{"formula": "triclinic K2Co2PaO6", "sg": "P1, #1", "xc": "r2SCAN+U", "valence band effective density of states N_v at 300 K [cm^-3]": 3.6e+20, "energy separation to the next valence band of the same spin [eV]": 0.15, "separation of the valence-band edges of the two spin channels [eV]": 0.40}
{"formula": "monoclinic NiB12H12", "sg": "C2/c, #15", "xc": "r2SCAN+rVV10", "valence band effective density of states N_v at 300 K [cm^-3]": 2.6e+20, "energy separation to the next valence band of the same spin [eV]": 0.00, "separation of the valence-band edges of the two spin channels [eV]": 0.26}